First-principles data

4H-carborundum (space group P6_3mc, hexagonal), electrons
functional: PBEsol on HSE06 bands
remark: The power factor isn't converged with the carriers' mesh of wavevectors
carrier drift mobility (300 K): 1300 cm2/V·s
density-of-states-weighted mobility at 300 K: 870 cm2/V·s
diffusion constant at 300 K: 34 cm²/s
transport lifetime τ_tr at 300 K: 270 fs
acoustic phonon contribution to resistivity (to the nearest 5%): 20
m*_cond(300 K): 0.36 m0

V2CGe (space group R3m)
functional: DFT-r2SCAN
basal-plane ρ_e-ph at 300 K: 23.01 μΩ-cm
c-axis electron-phonon resistivity at 300 K: 41.76 μΩ-cm
λ_ep: 0.414
electron MFP at 300 K: 5.644 nm
lab value: V2CGe (P63/mmc): resistivity 36 μΩ cm (300 K)

Fe6SnSi (space group P4/mmm, tetragonal)
functional: DFT-r2SCAN
first-neighbor distance r(Fe–Fe): 2.48 angstrom
nearest-neighbour Fe–Si distance: 2.48 angstrom
nearest-neighbour Fe–Sn distance: 2.66 angstrom

NdScGe (space group I4/mmm, tetragonal)
functional: DFT-r2SCAN
Ge NQCC (absolute value): 3.72 MHz
position of the highest-frequency peak in the germanium NQR spectrum: 0.620 MHz